## Nb5RuPt4 [P4/mmm]
r²SCAN results
ΔE_hull: 41 meV atom⁻¹
energy of cohesion: 6.71 eV atom⁻¹
density of states at the Fermi level: 0.76 per eV per atom
band value of the electronic specific heat coefficient: 17.9 mJ/(mol K²)
density: 13.89 g/cm^3
spin-orbit-corrected formation energy per atom: -0.583 eV atom⁻¹

## Cr2NiB2 [Immm]
r²SCAN results
phonon entropy at 50 K: 1.5 J/(mol K)
phonon entropy at 100 K: 13.5 J/(mol K)
phonon entropy at 200 K: 50.0 J/(mol K)
phonon entropy at 298 K: 83.0 J/(mol K)
phonon entropy at 600 K: 157.0 J/(mol K)
phonon entropy at 1000 K: 217.5 J/(mol K)

## GaAl3Sb4 [Pm]
PET-OMAD-S (machine-learned potential) results
lowest optical-branch frequency at the BZ center (negative for an imaginary mode): 42.02 cm-1
average linear thermal expansion coefficient at 300 K: 4.117 ppm/°C
heat-capacity-weighted average of the mode Grüneisen parameters at 300 K: 0.472
heat capacity at constant pressure (300 K): 184.88 J/(mol K)
standard entropy at 298.15 K: 278.08 J/(mol K)

## VZnAl2 [I-4m2]
PBEsol+DMFT results
linear specific heat coefficient γ: 7.156 mJ/(mol K²)